1. palladium(IV) oxide (PdO₂) (Pnnm, orthorhombic): r²SCAN average LO phonon energy 62 meV
2. AgS₇SiSm₃ (P6₃, hexagonal): r²SCAN average LO phonon energy 32 meV